Computed values

crystal & symmetry & method & remark & result \\
\hline
amorphous Ni50Pd50 & - & r2SCAN & a learned potential made the glass; some cells are partly ordered & total density of states (TDOS) at E$_F$ 2.4 per eV per atom; unrenormalized Sommerfeld coefficient γ 6.9 ×10⁻⁴ k_B/K per atom \\
CeAm$_2$O$_4$ & Pbam, No. 55 & r2SCAN+U & - & total density of states (TDOS) at E$_F$ 1.13 per eV per atom; unrenormalised electronic heat capacity coefficient 18.69 mJ/(mol K²); calculated density 10.2 g/cm3; density of states at the Fermi level with spin-orbit coupling 0.93 per eV per atom \\
amorphous W59Cu29Al12 & - & r2SCAN & a learned potential made the glass; some cells are partly ordered & total density of states (TDOS) at E$_F$ 0.54 per eV per atom; unrenormalized Sommerfeld coefficient γ 1.6 ×10⁻⁴ k_B/K per atom \\
melt-quenched amorphous Ta$_{0.6}$Si$_{0.2}$N$_{0.2}$ & - & r2SCAN & a learned potential made the glass; some cells are partly ordered & total density of states (TDOS) at E$_F$ 0.42 per eV per atom; unrenormalized Sommerfeld coefficient γ 1.19 ×10⁻⁴ k_B/K per atom \\
Rb3Cu2NiCl9 & P-3m1 & r2SCAN+U & - & total density of states (TDOS) at E$_F$ 0.15 per eV per atom; unrenormalised electronic heat capacity coefficient 5.4 mJ/(mol K²); calculated density 3.66 g/cm3 \\
melt-quenched amorphous Ni$_{0.6}$B$_{0.4}$ & - & r2SCAN & a learned potential made the glass & total density of states (TDOS) at E$_F$ 0.40 per eV per atom; unrenormalized Sommerfeld coefficient γ 1.13 ×10⁻⁴ k_B/K per atom \\
a-Mo$_{0.77}$Si$_{0.23}$ & - & r2SCAN & a learned potential made the glass & total density of states (TDOS) at E$_F$ 0.67 per eV per atom; unrenormalized Sommerfeld coefficient γ 1.9 ×10⁻⁴ k_B/K per atom \\
a-Ti$_{0.75}$Al$_{0.25}$ & - & r2SCAN & a learned potential made the glass; some cells are partly ordered & total density of states (TDOS) at E$_F$ 0.99 per eV per atom; unrenormalized Sommerfeld coefficient γ 2.8 ×10⁻⁴ k_B/K per atom \\
a-W$_{0.76}$P$_{0.24}$ & - & r2SCAN & a learned potential made the glass & total density of states (TDOS) at E$_F$ 0.54 per eV per atom; unrenormalized Sommerfeld coefficient γ 1.6 ×10⁻⁴ k_B/K per atom \\
a-W$_{0.58}$Ta$_{0.15}$B$_{0.27}$ & - & r2SCAN & a learned potential made the glass & total density of states (TDOS) at E$_F$ 0.45 per eV per atom; unrenormalized Sommerfeld coefficient γ 1.3 ×10⁻⁴ k_B/K per atom \\
amorphous W64N36 & - & r2SCAN & a learned potential made the glass & total density of states (TDOS) at E$_F$ 0.41 per eV per atom; unrenormalized Sommerfeld coefficient γ 1.17 ×10⁻⁴ k_B/K per atom \\
PrTbYb$_2$S$_6$ & P2$_1$/m, No. 11 & r2SCAN+rVV10 & - & total density of states (TDOS) at E$_F$ 0.49 per eV per atom; unrenormalised electronic heat capacity coefficient 11.5 mJ/(mol K²); calculated density 6.02 g/cm3; total magnetisation with the Pr and Tb 4f moments omitted 0.00 μB per formula unit \\